DFT results

Formula & Symmetry & Functional & Cell volume (hexagonal axes) [Å³] & Number of formula units Z \\
\hline
CsIrS2 & R3m & LDA & 253.6 & 3 \\